Computed values

* HfSTe (space group P3m1): LDA+SOC theoretical bandgap 0.00 eV
* Pb₃SrSe₄ (space group Pm3̄m): HSE06@PBE theoretical bandgap 0.75 eV
* MgCN₂ (space group R3̄m): LDA theoretical bandgap 3.55 eV
* LuHBr (space group R3̄m): r2SCAN+rVV10 theoretical bandgap 0.00 eV
* RhSr₂H₅ (space group P4/nmm): HSE theoretical bandgap 1.26 eV
* ScO₂H₂Br (space group C2/c): r2SCAN+rVV10 theoretical bandgap 4.66 eV
* AlB₂N₃ (space group I4̄m2), biaxially strained by +1.6% in the (001) plane: MS2 theoretical bandgap 3.59 eV
* KAgTe (space group P63/mmc): G0W0 with spin-orbit coupling theoretical bandgap 1.49 eV
* NbTaMo2 (space group Fm-3m), on the lattice of NbWMo2: r²SCAN theoretical bandgap 0.00 eV
* Cs2TlBiI6 (space group Fm-3m): r²SCAN theoretical bandgap 1.54 eV
* SrSiOS₂ (space group Cm): HSE theoretical bandgap 5.00 eV
* ZrAl₂O₅ (space group Cmcm), sheared by +3.38% between the [100] and [001] axes: GGA-PBEsol theoretical bandgap 4.76 eV